First-principles data

Task: estimate the DFT (r2SCAN) result for RhPtGa4 (P4/mmm).
Answer: field gradient Vzz (Rh) -0.50 ×10²¹ V/m², field gradient's asymmetry (Rh) 0.00, field gradient Vzz (Ga) -1.41 ×10²¹ V/m², field gradient's asymmetry (Ga) 0.85, quadrupole coupling size (Ga) 5.82 MHz and highest NQR line (Ga) 3.24 MHz